When a configurationally random alloy of GaP0.255As0.745 in F-43m, cubic is calculated with HSE06, the calculated VBM–CBM gap is 1.69 eV.